HSE06 predicts that CoNi3Fe2 (P2/m) (remark: doubtful: the cell isn't fully relaxed) has a cell volume V of 69.33 Å³ and a number of formula units Z of 1. revPBE gives Co2Al5 (P63/mmc) a cell volume V of 393.4 Å³, a number of formula units Z of 4 and a volume per atom of 14.05 Å³. MACE-MPA-0+D3(BJ) (machine-learned potential) gives O1-NiO2 (P-3m1) (remark: doubtful: it relaxed to a cell whose proportions differ from the given one's by over 8%) a cell volume V of 33.17 Å³ and a number of formula units Z of 1. r2SCAN gives In2ZnHf (P4/mmm) a cell volume V of 78.80 Å³, a number of formula units Z of 1 and a volume per atom of 19.70 Å³.